Calculated properties

crystal; space group; functional; result
aluminium selenide; No. 62; DFT-r2SCAN; "⟨q_Bader⟩(Al) 2.23 e; ⟨q_Bader⟩(Se) -1.48 e"
B2 YCd; -; DFT-r2SCAN; "⟨q_Bader⟩(Y) 1.51 e; ⟨q_Bader⟩(Cd) -1.51 e"
V12PdSi3; No. 47; DFT-r2SCAN; "⟨q_Bader⟩(V) 0.52 e; ⟨q_Bader⟩(Pd) -1.85 e; ⟨q_Bader⟩(Si) -1.48 e"
Mg2VWO6; No. 14; r2SCAN+U; "⟨q_Bader⟩(Mg) 1.77 e; ⟨q_Bader⟩(V) 1.95 e; ⟨q_Bader⟩(W) 2.86 e; ⟨q_Bader⟩(O) -1.39 e"
Ti3VAl2C2; No. 156; DFT-r2SCAN; "⟨q_Bader⟩(Ti) 1.43 e; ⟨q_Bader⟩(V) 1.04 e; ⟨q_Bader⟩(Al) -0.68 e; ⟨q_Bader⟩(C) -1.98 e"
NbIr7; Fm-3m; DFT-r2SCAN; "⟨q_Bader⟩(Nb) 1.62 e; ⟨q_Bader⟩(Ir) -0.23 e"
NaRuF6; No. 148; DFT-r2SCAN; "⟨q_Bader⟩(Na) 0.92 e; ⟨q_Bader⟩(Ru) 2.56 e; ⟨q_Bader⟩(F) -0.58 e"
YMg4Zn2; No. 136; DFT-r2SCAN; "⟨q_Bader⟩(Y) 1.58 e; ⟨q_Bader⟩(Mg) 1.27 e; ⟨q_Bader⟩(Zn) -3.17 e"
BaZn2; C2/m; DFT-r2SCAN; "⟨q_Bader⟩(Ba) 1.12 e; ⟨q_Bader⟩(Zn) -0.56 e"
Mo(S2O5)(SO4); No. 9; r2SCAN+U; "⟨q_Bader⟩(Mo) 2.48 e; ⟨q_Bader⟩(S) 3.06 e; ⟨q_Bader⟩(O) -1.30 e"
ZrAl2Ge; No. 139; DFT-r2SCAN; "⟨q_Bader⟩(Zr) 1.10 e; ⟨q_Bader⟩(Al) 0.03 e; ⟨q_Bader⟩(Ge) -1.17 e"
Cs4U2V2O13; Pmmn; DFT-r2SCAN; "⟨q_Bader⟩(Cs) 0.89 e; ⟨q_Bader⟩(U) 3.02 e; ⟨q_Bader⟩(V) 2.25 e; ⟨q_Bader⟩(O) -1.09 e"
Rb3SnCl6; No. 14; r2SCAN+rVV10; "⟨q_Bader⟩(Rb) 0.87 e; ⟨q_Bader⟩(Sn) 1.71 e; ⟨q_Bader⟩(Cl) -0.72 e"
Ca2BiNbO6; Cmc21; DFT-r2SCAN; "⟨q_Bader⟩(Ca) 1.62 e; ⟨q_Bader⟩(Bi) 1.89 e; ⟨q_Bader⟩(Nb) 2.63 e; ⟨q_Bader⟩(O) -1.29 e"
KYbS2; R-3m; DFT-r2SCAN; "⟨q_Bader⟩(K) 0.81 e; ⟨q_Bader⟩(Yb) 1.88 e; ⟨q_Bader⟩(S) -1.34 e"
MoPt2Cu; Pmmm; DFT-r2SCAN; "⟨q_Bader⟩(Mo) 1.01 e; ⟨q_Bader⟩(Pt) -0.63 e; ⟨q_Bader⟩(Cu) 0.26 e"
Cs4TlBr5; No. 79; r2SCAN+rVV10; "⟨q_Bader⟩(Cs) 0.83 e; ⟨q_Bader⟩(Tl) 0.67 e; ⟨q_Bader⟩(Br) -0.80 e"
Mg2Rh5AgB2; No. 127; DFT-r2SCAN; "⟨q_Bader⟩(Mg) 1.63 e; ⟨q_Bader⟩(Rh) -0.64 e; ⟨q_Bader⟩(Ag) -0.15 e; ⟨q_Bader⟩(B) 0.06 e"
PbErCuSe3; Pnma; DFT-r2SCAN; "⟨q_Bader⟩(Pb) 1.07 e; ⟨q_Bader⟩(Er) 1.87 e; ⟨q_Bader⟩(Cu) 0.30 e; ⟨q_Bader⟩(Se) -1.08 e"
YRS; No. 139; DFT-r2SCAN; "⟨q_Bader⟩(Yb) 1.51 e; ⟨q_Bader⟩(Rh) -1.06 e; ⟨q_Bader⟩(Si) 0.30 e"
Ca2TiTaO6; No. 11; r2SCAN+U; "⟨q_Bader⟩(Ca) 1.60 e; ⟨q_Bader⟩(Ti) 2.08 e; ⟨q_Bader⟩(Ta) 2.97 e; ⟨q_Bader⟩(O) -1.37 e"
La2Pd6Sb3; No. 189; DFT-r2SCAN; "⟨q_Bader⟩(La) 1.62 e; ⟨q_Bader⟩(Pd) -0.50 e; ⟨q_Bader⟩(Sb) -0.08 e"
CaCoZn11; C2/m; DFT-r2SCAN; "⟨q_Bader⟩(Ca) 1.35 e; ⟨q_Bader⟩(Co) -0.30 e; ⟨q_Bader⟩(Zn) -0.10 e"
Nb6RhC4; No. 63; DFT-r2SCAN; "⟨q_Bader⟩(Nb) 1.52 e; ⟨q_Bader⟩(Rh) -1.65 e; ⟨q_Bader⟩(C) -1.87 e"